Computed values

We ran r2SCAN on IrPdAl4 (No. 12) and found that its Pd-site Vzz is 5.03 ×10²¹ V/m², its abs(CQ) for Pd is 80.3 MHz and its Pd NQR frequency ν_NQR (highest line) is 23.4 MHz.

When La2Ni3AlSi4 (No. 115) is calculated with r2SCAN, the La-site Vzz is 6.37 ×10²¹ V/m², the electric field gradient asymmetry η at the lanthanum nucleus is 0.48, the abs(CQ) for La is 31.7 MHz, the La NQR frequency ν_NQR (highest line) is 6.64 MHz, the Al-site Vzz is -1.46 ×10²¹ V/m² and the electric field gradient asymmetry η at the aluminum nucleus is 0.00.

When Rh4ZnSi2 (No. 123) is calculated with r2SCAN, the Rh-site Vzz is 1.34 ×10²¹ V/m², the electric field gradient asymmetry η at the rhodium nucleus is 0.73, the Zn-site Vzz is 0.52 ×10²¹ V/m², the electric field gradient asymmetry η at the zinc nucleus is 0.00, the abs(CQ) for Zn is 1.52 MHz and the Zn NQR frequency ν_NQR (highest line) is 0.457 MHz.

When CsRbZrO3 (No. 15) is calculated with r2SCAN, the Cs-site Vzz is -10.0 ×10²¹ V/m², the electric field gradient asymmetry η at the cesium nucleus is 0.85, the abs(CQ) for Cs is 0.831 MHz, the Cs NQR frequency ν_NQR (highest line) is 0.164 MHz, the Rb-site Vzz is 5.41 ×10²¹ V/m² and the electric field gradient asymmetry η at the rubidium nucleus is 0.83.

When BiZrS2 (No. 166) is calculated with r2SCAN, the Bi-site Vzz is 69.5 ×10²¹ V/m², the electric field gradient asymmetry η at the bismuth nucleus is 0.00, the abs(CQ) for Bi is 709 MHz, the Bi NQR frequency ν_NQR (highest line) is 118 MHz, the Zr-site Vzz is -4.27 ×10²¹ V/m² and the electric field gradient asymmetry η at the zirconium nucleus is 0.00.

When PtCuGa2 (P-1) is calculated with r2SCAN, the Cu-site Vzz is -3.82 ×10²¹ V/m², the electric field gradient asymmetry η at the copper nucleus is 0.51, the abs(CQ) for Cu is 20.3 MHz and the Cu NQR frequency ν_NQR (highest line) is 10.6 MHz.

We ran r2SCAN on Ac2PaNpN6 (No. 14) and found that its Ac-site Vzz is -19.9 ×10²¹ V/m² and its electric field gradient asymmetry η at the actinium nucleus is 0.05.

We ran r2SCAN+rVV10 on NaAgBiBr5 (C2/c) and found that its Na-site Vzz is 0.95 ×10²¹ V/m², its electric field gradient asymmetry η at the sodium nucleus is 0.32, its abs(CQ) for Na is 2.38 MHz, its Na NQR frequency ν_NQR (highest line) is 1.21 MHz, its Ag-site Vzz is 3.31 ×10²¹ V/m² and its electric field gradient asymmetry η at the silver nucleus is 0.85.

When Sr2Rh3CuZn4 (No. 115) is calculated with r2SCAN, the Sr-site Vzz is -1.62 ×10²¹ V/m², the electric field gradient asymmetry η at the strontium nucleus is 0.62, the abs(CQ) for Sr is 11.9 MHz, the Sr NQR frequency ν_NQR (highest line) is 1.92 MHz, the Cu-site Vzz is 4.91 ×10²¹ V/m² and the electric field gradient asymmetry η at the copper nucleus is 0.00.

When MgPtAl2 (Cmcm) is calculated with r2SCAN, the Mg-site Vzz is 2.56 ×10²¹ V/m², the electric field gradient asymmetry η at the magnesium nucleus is 0.99, the abs(CQ) for Mg is 12.3 MHz, the Mg NQR frequency ν_NQR (highest line) is 3.27 MHz, the Al-site Vzz is 1.55 ×10²¹ V/m² and the electric field gradient asymmetry η at the aluminum nucleus is 0.12.

When RaLa3Ni2O8 (Amm2) is calculated with r2SCAN+U, the Ra-site Vzz is -0.65 ×10²¹ V/m² and the electric field gradient asymmetry η at the radium nucleus is 0.49.

When LaBiO3 (No. 14) is calculated with r2SCAN, the La-site Vzz is -21.9 ×10²¹ V/m², the electric field gradient asymmetry η at the lanthanum nucleus is 0.63, the abs(CQ) for La is 109 MHz, the La NQR frequency ν_NQR (highest line) is 22.4 MHz, the Bi-site Vzz is -46.7 ×10²¹ V/m² and the electric field gradient asymmetry η at the bismuth nucleus is 0.26.

When NaHgReO4 (No. 63) is calculated with r2SCAN+rVV10, the Na-site Vzz is -1.08 ×10²¹ V/m², the electric field gradient asymmetry η at the sodium nucleus is 0.97, the abs(CQ) for Na is 2.72 MHz, the Na NQR frequency ν_NQR (highest line) is 1.56 MHz, the Re-site Vzz is 7.50 ×10²¹ V/m² and the electric field gradient asymmetry η at the rhenium nucleus is 0.86.

When Ti3NiPt2GaAl2 (Amm2) is calculated with r2SCAN, the Ni-site Vzz is 0.44 ×10²¹ V/m², the abs(CQ) for Ni is 1.72 MHz, the Ni NQR frequency ν_NQR (highest line) is 0.863 MHz, the Ga-site Vzz is 4.21 ×10²¹ V/m² and the electric field gradient asymmetry η at the gallium nucleus is 0.34.

We ran r2SCAN on ScInAl (No. 187) and found that its Sc-site Vzz is -2.95 ×10²¹ V/m², its electric field gradient asymmetry η at the scandium nucleus is 0.00, its abs(CQ) for Sc is 15.7 MHz, its Sc NQR frequency ν_NQR (highest line) is 3.36 MHz, its In-site Vzz is 9.22 ×10²¹ V/m² and its electric field gradient asymmetry η at the indium nucleus is 0.00.

When BaMn3(CO3)4 (No. 155) is calculated with r2SCAN+U, the Ba-site Vzz is -10.1 ×10²¹ V/m², the electric field gradient asymmetry η at the barium nucleus is 0.00, the abs(CQ) for Ba is 57.5 MHz, the Ba NQR frequency ν_NQR (highest line) is 28.8 MHz, the Mn-site Vzz is 1.22 ×10²¹ V/m² and the electric field gradient asymmetry η at the manganese nucleus is 0.16.

We ran r2SCAN on CaScIO6 (No. 163) and found that its O-site Vzz is 13.6 ×10²¹ V/m², its electric field gradient asymmetry η at the oxygen nucleus is 0.16, its abs(CQ) for O is 8.44 MHz and its O NQR frequency ν_NQR (highest line) is 2.52 MHz.

We ran r2SCAN on In5Sn (No. 12) and found that its Sn-site Vzz is -7.89 ×10²¹ V/m² and its electric field gradient asymmetry η at the tin nucleus is 0.43.

When VRh2Pt (No. 123) is calculated with r2SCAN, the V-site Vzz is 0.13 ×10²¹ V/m², the electric field gradient asymmetry η at the vanadium nucleus is 0.00, the abs(CQ) for V is 0.169 MHz, the V NQR frequency ν_NQR (highest line) is 0.036 MHz and the Rh-site Vzz is -2.49 ×10²¹ V/m².

We ran r2SCAN on Ca2Au3Ga2 (No. 63) and found that its Ga-site Vzz is 5.12 ×10²¹ V/m², its electric field gradient asymmetry η at the gallium nucleus is 0.27, its abs(CQ) for Ga is 21.2 MHz and its Ga NQR frequency ν_NQR (highest line) is 10.7 MHz.

We ran r2SCAN+rVV10 on Ag2MgSnSe4 (No. 82) and found that its Mg-site Vzz is -0.121 ×10²¹ V/m², its electric field gradient asymmetry η at the magnesium nucleus is 0.00, its abs(CQ) for Mg is 0.581 MHz, its Mg NQR frequency ν_NQR (highest line) is 0.174 MHz, its Sn-site Vzz is -0.46 ×10²¹ V/m² and its electric field gradient asymmetry η at the tin nucleus is 0.00.

When ScRuAl4 (No. 51) is calculated with r2SCAN, the Sc-site Vzz is -3.26 ×10²¹ V/m², the electric field gradient asymmetry η at the scandium nucleus is 0.92, the abs(CQ) for Sc is 17.3 MHz, the Sc NQR frequency ν_NQR (highest line) is 3.38 MHz, the Ru-site Vzz is -2.18 ×10²¹ V/m² and the electric field gradient asymmetry η at the ruthenium nucleus is 0.63.

When ZrTa2Ir2Ga2 (R-3m) is calculated with r2SCAN, the Zr-site Vzz is -6.82 ×10²¹ V/m², the electric field gradient asymmetry η at the zirconium nucleus is 0.00, the abs(CQ) for Zr is 29.0 MHz, the Zr NQR frequency ν_NQR (highest line) is 8.71 MHz, the Ta-site Vzz is -8.59 ×10²¹ V/m² and the electric field gradient asymmetry η at the tantalum nucleus is 0.00.

We ran r2SCAN on Sc2Rh5B2Sb (P4/mbm) and found that its Sc-site Vzz is 1.60 ×10²¹ V/m², its electric field gradient asymmetry η at the scandium nucleus is 0.84, its abs(CQ) for Sc is 8.51 MHz, its Sc NQR frequency ν_NQR (highest line) is 1.68 MHz, its B-site Vzz is -0.57 ×10²¹ V/m² and its electric field gradient asymmetry η at the boron nucleus is 0.34.